{"compound": "tetragonal SnMgCuAgTe₄", "space_group": "I-4, no. 82", "method": "LDA", "volume of the unit cell (Z = 2) [Å³]": 488.3}
{"compound": "NbV3O8", "space_group": "P2/m", "method": "PBE", "volume of the conventional unit cell (Z = 1) [Å³]": 127.9, "volume per atom [Å³]": 10.66}
{"compound": "cubic molybdenum disilicide (MoSi₂)", "space_group": "Fm-3m, no. 225", "method": "LDA", "cell volume V (Z = 4) [Å³]": 192.3}
{"compound": "HfPdAu2", "space_group": "Pmmn", "method": "r²SCAN", "volume of the unit cell [Å³]": 137.8, "number of formula units Z": 2}
{"compound": "Cd4MgSTe2Se2", "space_group": "C2/m", "method": "r²SCAN", "conventional cell volume [Å³]": 484.4, "number of formula units Z": 2, "volume per atom [Å³]": 24.22}
{"compound": "Ni9AgAu2C3", "space_group": "P-3m1", "method": "r²SCAN", "remark": "doubtful", "unit-cell volume [Å³]": 166.1, "number of formula units Z": 1, "volume per atom [Å³]": 11.07}
{"compound": "hexagonal NbCrC₂", "space_group": "P-6m2, no. 187", "method": "PET-MAD-S 1.6 (machine-learned potential)", "unit cell volume (4 atoms) [Å³]": 39.95}
{"compound": "rhombohedral Cd₃Hg₄Se₂Te₅", "space_group": "R3m, no. 160", "method": "PBE0+SOC", "volume of the conventional unit cell (hexagonal axes, Z = 3) [Å³]": 1397, "volume per atom [Å³]": 33.26}